Calculated properties

## tetragonal BMo₂
SevenNet-l3i5 (machine-learned potential) results
conventional cell volume: 147.9 Å³
number of formula units Z: 4

## AlIn₂N₄Sc in R3m, no. 160
MACE-MPA-0 (machine-learned potential) results
unit cell volume (hexagonal axes): 276.0 Å³
number of atoms in the cell: 24

## CoNbV₄ in F4̄3m, no. 216
DFT (PBEsol) results
unit-cell volume: 327.1 Å³
number of atoms in the cell: 24

## Ba2ZnCuAl6 in R-3m
DFT (PBEsol) results
unit cell volume (hexagonal axes): 677.9 Å³
number of atoms in the cell: 30

## Ga₂InP₃ in P6₃mc, no. 186
DFT (r2SCAN) results
conventional cell volume: 264.5 Å³
number of atoms in the cell: 12

## CaCu₃Mn₃O₁₂Ru in R3̄, no. 148
DFT (r2SCAN) results
cell volume V (hexagonal axes): 571.2 Å³
number of atoms in the cell: 60

## Li₂Nb₂O₃Te₃ in R3, no. 146
DFT (PBEsol) results
unit-cell volume (hexagonal axes): 545.7 Å³
number of formula units Z: 3
volume per atom: 18.19 Å³

## NaB2CN in Pmmn
DFT (r2SCAN) results
unit-cell volume: 216.8 Å³
number of formula units Z: 4

## Al₃GaY₂Zn₄ in C222, no. 21
DFT (PBEsol) results
unit-cell volume: 354.7 Å³
number of formula units Z: 2

## Ga₆InP₇ in R3m, no. 160
r2SCAN+rVV10 results
unit cell volume (hexagonal axes, Z = 3): 874.5 Å³

## ZnBeSi2N4 in I-4
DFT (r2SCAN) results
volume of the unit cell (16 atoms): 148.5 Å³

## Te₃YZr₂ in Imm2, no. 44
r2SCAN+rVV10 results
unit cell volume: 614.2 Å³
number of formula units Z: 4

## Li₃O₄Ta in C2/m, no. 12
MACE-MPA-0 (machine-learned potential) results
conventional cell volume: 155.1 Å³
number of formula units Z: 2
volume per atom: 9.696 Å³

## MgTiRhTl in F-43m
MS1 results
cell volume V (16 atoms): 270.5 Å³

## SrCaZn2Sn2 in P3m1
PET-OMAD-S (machine-learned potential) results
unit-cell volume: 145.2 Å³
number of atoms in the cell: 6
volume per atom: 24.21 Å³

## 4H-CSi
PET-OMat-S (machine-learned potential) results
volume of the conventional unit cell: 83.94 Å³
number of atoms in the cell: 8